First-principles data

crystal, symmetry, case, theory, remark, result
Na1 P1 Zn1, P4/nmm, "Zn self-interstitial, in the growth that favours it most", r2SCAN with HSE06 band edges, further charges may be stable, formation energy with Fermi level at valence band top (charge +2) 1.49 eV; formation energy with Fermi level at valence band top (charge +1) 2.11 eV; formation energy with Fermi level at valence band top (charge 0) 3.03 eV; formation energy with Fermi level at valence band top (charge -1) 4.81 eV; formation energy with Fermi level at valence band top (charge -2) 6.46 eV
Nb2 Te4 V1, C2/m, -, DFT (r2SCAN), -, resistivity times mean free path along worst axis 107 ×10⁻¹⁶ Ω m²
Mg1 Sn1 Ti2, P4/mmm, -, DFT (r2SCAN), -, mean Bader charge (Mg) 1.49 e; mean Bader charge (Ti) 0.33 e; mean Bader charge (Sn) -2.15 e
In1 La1 O1 Se2, P4/nmm, -, DFT (r2SCAN), -, lowest optical phonon at the zone centre (negative if imaginary) -44.67 cm⁻¹